First-principles data

Formula	Symmetry	Theory	Energy separation between the spin-up and spin-down valence band maxima [eV]	Opposite-spin conduction band edge above the CBM [eV]
triclinic RbNaO4	P-1	r²SCAN	0.49	3.84
monoclinic UAc2Rb3Te6	C2/m	r2SCAN+rVV10	1.44	0.14
triclinic Sn2PuTlCl8	P-1	r2SCAN+U	0.44	1.37
triclinic CeNaP2S6	P-1	r²SCAN	1.16	0.73
BaAgPuTe3	Cmcm	r2SCAN+rVV10	0.62	0.80
orthorhombic NiBa2F6	Cmce	r2SCAN+U	0.33	2.01
triclinic V2OF5	P1	r2SCAN+U	2.82	1.06
monoclinic SrEuCN2I2	Cm	r²SCAN	2.97	0.19